Calculated properties

Within DFT (PBEsol), BaZn2 (Imma) is found to have a density of states within about 0.4 eV of the Fermi level of 0.672 states/eV per atom, a shear modulus (Hill average) of 9.85 GPa, a Young's modulus (Hill average) of 26.92 GPa, a Poisson's ratio (Hill average) of 0.367, a longitudinal speed of sound in a polycrystal of 2.774 km/s and a transverse speed of sound in a polycrystal of 1.272 km/s.